DFT results

Crystal; Space group; Method; Remark; Result
Y3InN4; R-3m; LDA; -; volume of the unit cell (hexagonal axes, 24 atoms) 325.0 Å³
SiO2; I-42d; r²SCAN; -; volume of the unit cell (Z = 4) 178.9 Å³
Ba2MnTeO6; Fm-3m; MS2; -; "volume of the unit cell 551.9 Å³; number of formula units Z 4"
Sc2Ni2Sn; P4/mbm; PBEsol; -; volume of the unit cell (Z = 2) 164.3 Å³
MgTa2O6; P4_2/mnm; CHGNet 0.3.0 (machine-learned potential); -; volume of the unit cell (18 atoms) 211.4 Å³
MgAu2Al; Fm-3m; r²SCAN; -; volume of the unit cell (Z = 4) 265.9 Å³
scheelite-type CaMoO4; -; HSE06; -; "volume of the unit cell 315.6 Å³; number of atoms in the cell 24"
ScCu3In2O6; C2/m; r²SCAN; -; "volume of the unit cell (24 atoms) 321.4 Å³; volume per atom 13.39 Å³"
CsBaI3; Pnma; r²SCAN; -; "volume of the unit cell 1016 Å³; number of atoms in the cell 20"
CsIF2; P6_3/mmc; BEEF-vdW; -; volume of the unit cell (8 atoms) 287.6 Å³
AsTaO4; Cmmm; PBEsol; -; "volume of the unit cell 144.6 Å³; number of atoms in the cell 12; volume per atom 12.05 Å³"
In2Ga2AlSb5; I-4m2; PBEsol; -; "volume of the unit cell 621.1 Å³; number of atoms in the cell 20"
K3NaBaSb2; R3m; r²SCAN+rVV10; -; "volume of the unit cell (hexagonal axes) 790.9 Å³; number of formula units Z 3; volume per atom 37.66 Å³"
BaGeF4; Amm2; PET-MAD-S 1.6 (machine-learned potential); -; "volume of the unit cell 217.8 Å³; number of formula units Z 2; volume per atom 18.15 Å³"
GaBNSb; P3m1; r²SCAN+rVV10; -; volume of the unit cell (12 atoms) 184.6 Å³
CaGa2P2O7; R32; LDA; -; "volume of the unit cell (hexagonal axes) 509.4 Å³; number of formula units Z 3"
CoZn5O6; P3m1; rigid-ion Morse (force field); -; "volume of the unit cell 140.2 Å³; number of formula units Z 1"
Ba2MgAg4In3; P-4m2; r²SCAN; -; "volume of the unit cell 269.1 Å³; number of atoms in the cell 10"
Mo5Re; C2/m; r²SCAN; -; "volume of the unit cell (Z = 2) 186.5 Å³; volume per atom 15.54 Å³"
TiTaO4; I-4m2; MACE-MPA-0 (machine-learned potential); -; "volume of the unit cell 150.5 Å³; number of formula units Z 2; volume per atom 12.54 Å³"
LiGaCl4; I-4; BEEF-vdW; doubtful: it relaxed to a cell whose proportions differ from the given one's by over 8%; volume of the unit cell (12 atoms) 337.3 Å³
Mo2Si; I4/mcm; LDA; -; volume of the unit cell (12 atoms) 167.7 Å³
CsCl-type LaTe; -; LDA; -; "volume of the unit cell (2 atoms) 58.09 Å³; volume per atom 29.05 Å³"
ScNbSn; P4/nmm; MACE-MPA-0 (machine-learned potential); -; "volume of the unit cell 130.1 Å³; number of formula units Z 2; volume per atom 21.68 Å³"